Simulation summary

According to r2SCAN+U, orthorhombic Tl2CdFeF6 in Immm has an antiferromagnetic-to-paramagnetic transition temperature of 3.5 K, a T_ord (mean field) of 7.6 K, a θCW of -19 K, a magnon bandwidth W of 1.8 meV, a maximum magnon propagation speed of 1.2 km s⁻¹ and a lowest magnon velocity of 0.27 km s⁻¹. At the r2SCAN+U level, monoclinic SrFeBP2O8(OH)2 in C2/c shows an antiferromagnetic-to-paramagnetic transition temperature of 33 K, a T_ord (mean field) of 64 K, a θCW of -64 K, a magnon bandwidth W of 6.6 meV, a maximum magnon propagation speed of 4.6 km s⁻¹ and a lowest magnon velocity of 0.40 km s⁻¹. According to r2SCAN+U, Sr3CrTi2O9 in C2/m has an antiferromagnetic-to-paramagnetic transition temperature of 30 K, a T_ord (mean field) of 56 K, a θCW of -57 K, a magnon bandwidth W of 15 meV, a maximum magnon propagation speed of 10 km s⁻¹ and a lowest magnon velocity of 1.4 km s⁻¹. At the DFT (r2SCAN) level, tetragonal V2CuGa in P4/mmm (remark: The state that began with all its spins parallel has lost its moments, and lies 128 meV per spin above this order in r2SCAN, which is far less than parallel spins do in the model. So its spins don't follow the model, and none of these values can be relied on) shows an antiferromagnetic-to-paramagnetic transition temperature of 1010 K, a T_ord (mean field) of 1390 K, a θCW of -1150 K, a magnon bandwidth W of 533 meV, a maximum magnon propagation speed of 130 km s⁻¹ and a lowest magnon velocity of 95 km s⁻¹. At the DFT (r2SCAN) level, tetragonal Y2FeCuC in P4/mmm shows an antiferromagnetic-to-paramagnetic transition temperature of 562 K, a T_ord (mean field) of 921 K, a magnon bandwidth W of 378 meV, a maximum magnon propagation speed of 81 km s⁻¹ and a lowest magnon velocity of 53 km s⁻¹. At the r2SCAN+U level, triclinic ZnMnP2O7 in P-1 shows an antiferromagnetic-to-paramagnetic transition temperature of 4.9 K, a T_ord (mean field) of 10 K, a θCW of -4.3 K, a magnon bandwidth W of 1.3 meV, a maximum magnon propagation speed of 0.51 km s⁻¹ and a lowest magnon velocity of 0.11 km s⁻¹. According to DFT (r2SCAN), Sr6CuRu2O12 in C2/m has an antiferromagnetic-to-paramagnetic transition temperature of 113 K, a T_ord (mean field) of 348 K, a θCW of -291 K, a magnon bandwidth W of 105 meV, a maximum magnon propagation speed of 23 km s⁻¹ and a lowest magnon velocity of 5.9 km s⁻¹. According to DFT (r2SCAN), tetragonal Hf3MnFe2 in P4/mmm has an antiferromagnetic-to-paramagnetic transition temperature of 723 K, a T_ord (mean field) of 1160 K and a lowest magnon velocity of 18 km s⁻¹. At the DFT (r2SCAN) level, hexagonal LaFe2Al9 in P6/mmm (remark: The state that began with all its spins parallel has lost its moments, and lies 15 meV per spin above this order in r2SCAN, which is far less than parallel spins do in the model. So its spins don't follow the model, and none of these values can be relied on) shows an antiferromagnetic-to-paramagnetic transition temperature of 279 K, a T_ord (mean field) of 331 K, a θCW of -83 K, a magnon bandwidth W of 435 meV and a lowest magnon velocity of 120 km s⁻¹. At the DFT (r2SCAN) level, tetragonal V3Cu2 in I4/mmm (remark: The state that began with all its spins parallel has lost its moments, and lies 36 meV per spin above this order in r2SCAN, which is far less than parallel spins do in the model. So its spins don't follow the model, and none of these values can be relied on) shows an antiferromagnetic-to-paramagnetic transition temperature of 457 K and a T_ord (mean field) of 872 K. At the DFT (r2SCAN) level, Sr2CuTaO6 in Fm-3m shows an antiferromagnetic-to-paramagnetic transition temperature of 255 K, a T_ord (mean field) of 348 K, a θCW of -339 K, a magnon bandwidth W of 104 meV and a maximum magnon propagation speed of 71 km s⁻¹. At the r2SCAN+rVV10 level, tetragonal Rb2OsBr6 in I4/mmm shows an antiferromagnetic-to-paramagnetic transition temperature of 85 K, a T_ord (mean field) of 111 K, a θCW of -111 K, a magnon bandwidth W of 29 meV, a maximum magnon propagation speed of 22 km s⁻¹ and a lowest magnon velocity of 16 km s⁻¹.